Calculated properties

r2SCAN meta-GGA predicts that Mg2Pt3Ge2 (No. 160) has a cell volume V (hexagonal axes, 21 atoms) of 348.8 Å³.
PET-OMat-S (machine-learned potential) predicts that Ge2BiSbTe5 (No. 1) has a cell volume V of 301.4 Å³, a number of atoms in the cell of 9 and a volume per atom of 33.49 Å³.
HSEsol predicts that Mn3In2Si (No. 65) (remark: doubtful) has a cell volume V of 218.7 Å³ and a number of formula units Z of 2.
r2SCAN+rVV10 predicts that Sc3BSe6 (No. 62) has a cell volume V of 917.6 Å³, a number of atoms in the cell of 40 and a volume per atom of 22.94 Å³.
PET-OMat-S (machine-learned potential) predicts that MgCd2S3 (No. 36) has a cell volume V (24 atoms) of 602.3 Å³.
r2SCAN meta-GGA gives silicon(IV) sulfide (No. 154) a cell volume V (9 atoms) of 195.1 Å³ and a volume per atom of 21.68 Å³.
r2SCAN meta-GGA predicts that PdPtIn (No. 12) has a cell volume V of 199.2 Å³ and a number of atoms in the cell of 12.
HSE06 hybrid DFT gives SrCaPb2TeSe3 (No. 6) a cell volume V of 245.5 Å³, a number of formula units Z of 1 and a volume per atom of 30.69 Å³.